Calculated properties

Task: estimate the r2SCAN meta-GGA result for Fe₃GePo₂ in P6₃/mmc, No. 194.
Answer: ρ_calc 8.63 g/cm3, ΔE vs. competing phases 81 meV/atom, E_coh 3.68 eV/atom and density of states at the Fermi level 0.43 per eV per atom

Q: What does r2SCAN+rVV10 give for non-crystalline Zn₀.₇Si₀.₁₆In₀.₁₄O₁.₂₃ (remark: a learned potential made the glass)?
A: The volumetric mass density is 5.197 g/cm3, the Young's modulus of elasticity is 92.765 GPa, the mean cation coordination number is 4.351, the average nearest-neighbor bond length is 1.963 Å and the formation energy is -1.888 eV/atom.

Q: What does r2SCAN meta-GGA give for Sc₄Ni₃Ga in R3̄m, No. 166?
A: The ρ_calc is 5.40 g/cm3, the ΔE vs. competing phases is 23 meV/atom, the E_coh is 4.62 eV/atom and the density of states at the Fermi level is 0.53 per eV per atom.

Q: What does r2SCAN meta-GGA give for TaTiSi₄ in F222, No. 22?
A: The ρ_calc is 6.648 g/cm3, the average distance from each atom to its closest neighbor is 2.533 Å, the average distance from Ti to its 10 nearest neighbors is 2.687 Å and the average distance from Ta to its 10 nearest neighbors is 2.693 Å.